## Co₆Zn₃SiGe₂ (Cmmm, no. 65)
MS2 results
remark: doubtful: it includes the strain energy of another functional's geometry
enthalpy of mixing ΔH_mix from the P4/mmm end members Co₂ZnSi and Co₂ZnGe: 7.734 meV/atom